Calculated properties

When the 99Ru Mössbauer spectrum of Sc3Ru2Cd [P4/mmm] is calculated with DFT (r2SCAN), the Ru Mössbauer shift δ (w.r.t. Ru metal) is -0.06 mm/s, the ruthenium nuclear quadrupole coupling e²Qq is 0.27 mm/s, the Vzz at the Ru nucleus is 3.52 ×10²¹ V/m² and the ηQ(Ru) is 0.00.